DFT results

## La<sub>3</sub>NiSi<sub>3</sub> in Imm2, No. 44
r2SCAN results
density of states within about 0.2 eV of the Fermi energy: 0.737 states/eV per atom

## GeSi<sub>4</sub>C in Imm2, No. 44, [010] axis strained by +2.4%, remaining dimensions unchanged
r2SCAN results
density of states within about 0.2 eV of the Fermi energy: 0.015 states/eV per atom
strain energy: 7.625 meV atom⁻¹
uniaxial stress (tension positive): 5.887 GPa

## Hf<sub>5</sub>Cr in Cmmm, No. 65, cell parameters taken from Ti<sub>5</sub>Cr
PBEsol results
density of states within about 0.2 eV of the Fermi energy: 1.080 states/eV per atom

## YZn<sub>2</sub>AlSi in Imm2, No. 44
optB86b-vdW results
density of states within about 0.2 eV of the Fermi energy: 0.346 states/eV per atom